When orthorhombic LaInS$_3$ (space group Pnma) is calculated with r2SCAN meta-GGA, the specific heat c$_v$ at 298 K is 0.332 J/(g K).
We ran r2SCAN+rVV10 on trigonal CsPbSbBr$_6$ (space group P312) and found that its E$_{hull}$ is 73 meV atom⁻¹, its cohesive energy E$_c$ is 2.81 eV/atom, its crystallographic density D$_x$ is 4.18 g/cm^3 and its energy of formation including the spin-orbit interaction is -1.039 eV/atom.
We ran r2SCAN+SOC on monoclinic C$_{14}$H$_{14}$N$_8$S$_4$ (space group P2$_1$/c) and found that its r²SCAN bandgap including SOC is 2.18 eV.
We ran r2SCAN meta-GGA on the 99Ru Mössbauer spectrum of tetragonal Y$_5$Ru$_4$Zn (space group P4/mmm) and found that its ⟨δ⟩ relative to Ru metal is -0.17 mm/s.
When monoclinic MgTiO(BO$_3$) (space group P2$_1$/c) is calculated with r2SCAN+U, the highest spin moment in any atom-centred sphere is 0.69 μB and the energy of the most stable non-altermagnetic spin configuration with respect to the most stable altermagnetic one is -5.0 meV per magnetic atom.
We ran r2SCAN with HSE06 band edges on the point defect $\mathrm{Vac_{S}}$ in rhombohedral NaErS$_2$ (space group R$\bar{3}$m) (remark: further charges may be stable; 4f levels left out) and found that its (+2/+1) double donor level above the valence band is 1.93 eV, its (+2/+1) double donor level below the conduction band is 1.33 eV, its (+1/0) donor level above the valence band is 2.80 eV and its donor ionization energy (+1/0) is 0.45 eV.
We ran r2SCAN+rVV10 shifted to the HSE06 gap on RbPuSiS4 (space group P-1) and found that its principal refractive index at 589 nm (axis inclined 26° to c) is 2.08, its refractive index at 589 nm in a direction 18° from the b axis is 2.16 and its refractive index n at 12° from [100] (λ = 589 nm) is 2.20.
When amorphous In$_{19}$Te$_{81}$ is calculated with r2SCAN+rVV10 (remark: a learned potential made the glass), the mass density ρ$_m$ is 5.75 g/cm^3.
When Zr3HfO8 (space group I-42m) is calculated with r2SCAN meta-GGA, the lowest zone-center optical phonon frequency (negative if imaginary) is 72.96 1/cm, the 300 K lattice thermal conductivity (LTC) transverse to the c axis is 3.896 W/(m K) and the κ$_L$,c(300 K) is 3.059 W/(m K).
We ran r2SCAN meta-GGA on tetragonal Bi$_2$AuO$_5$ (space group P4/ncc) and found that its interband ε$_2$ at 0.5 eV is 9.0, its interband ε$_2$ at 0.75 eV is 6.8, its interband ε$_2$ at 1 eV is 5.4, its interband ε$_2$ at 1.25 eV is 3.2, its interband ε$_2$ at 1.5 eV is 4.8 and its interband ε$_2$ at 2 eV is 2.8.
When TeSe4 (space group Cc) is calculated with r2SCAN and r2SCAN+rVV10, the static relative permittivity is 16.
When monoclinic GaAl$_2$N$_3$ (space group Cm) is calculated with Boltzmann equation in r2SCAN, the relative coherence contribution to the lattice thermal conductivity at 300 K (BTE, r2SCAN) is 0.10 %, the ratio of maximum to minimum directional lattice thermal conductivity at 300 K from the Boltzmann transport equation with the r2SCAN functional is 1.47, the minimum principal component of κ$_{ph}$(300 K) from the BTE at the r²SCAN level is 105.82 W/(m K), the mean ratio of phonon line width to phonon frequency at 300 K (DFT-BTE, r2SCAN) is 0.26 %, the isotropic average of the lattice thermal conductivity tensor at 300 K (Boltzmann transport, r2SCAN meta-GGA) is 129.22 W/(m K) and the average lattice thermal conductivity at 300 K for a grain size of 20 nm (r2SCAN) is 14.38 W/(m K).
When sodium vanadium jarosite (NaV$_3$(SO$_4$)$_2$(OH)$_6$) is calculated with r2SCAN+U, the pressure derivative of the band gap is -15.2 meV/GPa, the theoretical band gap volume deformation potential is 0.86 eV, the theoretical hydrostatic deformation potential of the lowest direct gap (dE/d ln V) is 0.86 eV, the log-log slope of magnetic moment versus volume is 0.09 and the bulk modulus of elasticity is 56.6 GPa.
We ran r2SCAN+rVV10 shifted to the HSE06 gap on UCa2SrS6 (space group No. 146) and found that its theoretical absorption edge offset above E$_g$ is 0.07 eV, its direct optical absorption onset E$_{onset}$ at 10 μm⁻¹ is 2.92 eV, its α$_{dir}$(589 nm) is 0.00 per μm and its η$_{max}$ of an ideal 0.5 μm thick solar cell (direct transitions only) is 9.2 %.
We ran r2SCAN meta-GGA on the point defect $\mathrm{P_{C}}$ (site 4 of 6) in orthorhombic Nb$_2$W$_3$MoC$_6$ (space group Pmm2) (16.7% P substitution) and found that its a is 2.892 Å, its unit-cell edge length b is 3.014 Å, its unit-cell parameter c is 15.79 Å, its average of the 6 shortest interatomic distances from the doping site is 2.440 Å and its lattice volume change on a per-atom basis is 6.545 %.
When rhombohedral Rh$_3$AuB (space group R$\bar{3}$m) is calculated with r2SCAN meta-GGA, the N(E$_F$) with SOC is 0.82 per eV per atom.